First-principles data

V2InRb3O8 [P-3m1] was studied in DFT (r2SCAN), where its hole effective mass in the ab plane equals 3.5 mₑ and its hole effective mass along [001] equals 3.6 mₑ. Within r2SCAN+U, MnCaSrO4 [I4mm] is found to have a hole effective mass in the ab plane of 2.8 mₑ and a hole effective mass along [001] of 1.1 mₑ. Within DFT (r2SCAN), NbTi3AlCa5Si5O25 [P-1] is found to have an effective hole mass along a direction 14 degrees from the crystallographic b axis of 3.2 mₑ, an effective mass of holes at 21° to the bc-plane normal of 12 mₑ and a hole eff. mass (12° from ab-plane normal) of 44 mₑ. Tl2Ni3F8 [C2/m] was studied in r2SCAN+U, where its valence-band hole effective mass at an angle of 2° to a equals 1.6 mₑ, its b-axis hole effective mass equals 4.7 mₑ and its hole eff. mass (2° from ab-plane normal) equals 7.5 mₑ. Within DFT (r2SCAN), Cs3CaSn2F9 [P-3m1] is found to have a hole effective mass in the ab plane of 0.94 mₑ and a hole effective mass along [001] of 1.3 mₑ. K5CsF6 [C2/m] was studied in DFT (r2SCAN), where its hole effective mass along [10−1] equals 8.3 mₑ and its hole effective mass along [101] equals 44 mₑ. KNa2DyCl6 [R3] was studied in r2SCAN+rVV10, where its hole effective mass in the ab plane equals 18 mₑ and its hole effective mass along [001] equals 26 mₑ. C11H12BrClN2O2 [P-1] was studied in r2SCAN+rVV10, where its hole effective mass along [110] equals 1.9 mₑ and its effective hole mass 6° away from the [1−10] direction equals 15 mₑ.